Calculated properties

Task: estimate the HSE06 result for triclinic CoMn2O6Ta (space group P1, triclinic).
Answer: magnetic moment per formula unit 2.0 μB

Task: estimate the r2SCAN+rVV10 result for NiTa2O6 (space group P42/mnm) (remark: other calculations of this phase find no net moment).
Answer: magnetic moment per formula unit 2.00 μB

Q: What does PBEsol give for tetragonal Al2Fe2PtRhTi2 (space group P-4m2, tetragonal) (remark: doubtful)?
A: The magnetic moment per formula unit is 0.23 μB.

Task: estimate the PBEsol result for tetragonal FePtRu (space group I4mm, tetragonal) (remark: not the ground state).
Answer: magnetic moment per formula unit 1.68 μB

Q: What does r2SCAN give for cubic FeMnSb (space group F-43m, cubic)?
A: The magnetic moment per formula unit is 2.00 μB.

Q: What does HSE06 give for Cu8Ti15NbO40 (space group P1)?
A: The magnetic moment per formula unit is 3.00 μB.

Task: estimate the r2SCAN+rVV10 result for triclinic C4H10Cl3N2O2U (space group P-1, triclinic).
Answer: magnetic moment per formula unit 0.00 μB

Task: estimate the PBE result for CuAsTe2 (space group P63mc).
Answer: magnetic moment per formula unit 0.00 μB

Task: estimate the r2SCAN result for monoclinic C6TiV5 (space group C2/m, monoclinic).
Answer: magnetic moment per formula unit 0.00 μB

Q: What does r2SCAN give for CaRh3Ge2 (space group P6/mmm)?
A: The magnetic moment per formula unit is 0.00 μB.

Q: What does r2SCAN give for orthorhombic K2O2Sn (space group P2_12_12_1, orthorhombic)?
A: The magnetic moment per formula unit is 0.00 μB.

Q: What does r2SCAN give for monoclinic Ba4CoFe8O17 (space group C2, monoclinic) (remark: another spin order may be lower)?
A: The magnetic moment per formula unit is 6.99 μB.

Task: estimate the HSE06+D3 result for orthorhombic GeRbSe4Sm (space group P2_12_12_1, orthorhombic) (remark: 4f moments left out).
Answer: magnetic moment per formula unit 0.00 μB

Task: estimate the r2SCAN+rVV10 result for Cs2PdI4 (space group P4/mmm).
Answer: magnetic moment per formula unit 0.00 μB

Q: What does r2SCAN+rVV10 give for monoclinic HfS3Sn (space group P2_1/m, monoclinic)?
A: The magnetic moment per formula unit is 0.00 μB.

Q: What does r2SCAN+U give for monoclinic F5NiSr (space group C2/c, monoclinic)?
A: The magnetic moment per formula unit is 0.00 μB.

Q: What does BLYP give for tetragonal FePt9V2 (space group P4/mmm, tetragonal) (remark: other calculations of this phase find no net moment)?
A: The magnetic moment per formula unit is 6.47 μB.

Q: What does r2SCAN give for LaNiC2 (space group Cc)?
A: The magnetic moment per formula unit is 0.00 μB.

Q: What does vdW-DF-cx give for Ru2CoNi2Al3 (space group R3m) (remark: another spin order may be lower)?
A: The magnetic moment per formula unit is 2.43 μB.

Q: What does r2SCAN give for tetragonal AgCaCl4Cu (space group P4/mmm, tetragonal)?
A: The magnetic moment per formula unit is 0.00 μB.

Task: estimate the PBE result for tetragonal BaCCoO2 (space group P4/mmm, tetragonal) (remark: another spin order may be lower).
Answer: magnetic moment per formula unit 0.80 μB

Q: What does r2SCAN give for rhombohedral BiNi3PbSe2 (space group R-3m, rhombohedral)?
A: The magnetic moment per formula unit is 0.00 μB.

Q: What does PBE give for hexagonal C2ScW (space group P6_3/mmc, hexagonal)?
A: The magnetic moment per formula unit is 0.00 μB.

Task: estimate the r2SCAN+rVV10 result for rhombohedral BaBrPYb (space group R3m, rhombohedral).
Answer: magnetic moment per formula unit 0.1 μB

Task: estimate the r2SCAN result for tetragonal As2PdRuSr (space group I-4m2, tetragonal) (remark: the magnetic order is undecided).
Answer: magnetic moment per formula unit 0.16 μB

Task: estimate the HISS result for monoclinic Mn2S6Sn (space group C2/m, monoclinic) (remark: other calculations of this phase find no net moment).
Answer: magnetic moment per formula unit 6.00 μB

Q: What does r2SCAN give for CsUOCl4 (space group P4/mcc)?
A: The magnetic moment per formula unit is 0.00 μB.

Q: What does PBE+U give for monoclinic Co2Gd4In5 (space group P2/m, monoclinic) (remark: another spin order may be lower)?
A: The magnetic moment per formula unit is 27.71 μB.

Q: What does HSE06+D3 give for orthorhombic strontium zirconium selenide (space group Pnma, orthorhombic)?
A: The magnetic moment per formula unit is 0.00 μB.

Task: estimate the PBE result for orthorhombic Ge2Li5Mg (space group Pmmn, orthorhombic).
Answer: magnetic moment per formula unit 0.00 μB

Q: What does LDA+SOC give for orthorhombic FeIr4Ru (space group Pmmm, orthorhombic)?
A: The magnetic moment per formula unit is 1.46 μB.

Q: What does r2SCAN+D4 give for monoclinic S10Se2 (space group C2/m, monoclinic)?
A: The magnetic moment per formula unit is 0.00 μB.